{"compound": "C5H3NO3S", "space_group": "Pna21", "method": "r2SCAN+rVV10", "number of 2p electrons per nitrogen atom in filled states": 1.8, "mean energy of the filled nitrogen 2p states measured from the valence band edge [eV]": -7.83, "number of 3p electrons per sulfur atom in filled states": 3.7, "mean energy of the filled sulfur 3p states measured from the valence band edge [eV]": -3.45}